According to r2SCAN+rVV10, NiS2 (Fd-3m, cubic) has an α_V/3 at 300 K (r2SCAN, full QHA) of 4.8 ppm/K and a dispersion-corrected r²SCAN fraction of the positive part of CTE(300 K) compensated by modes with γ_i < 0 of 1 %.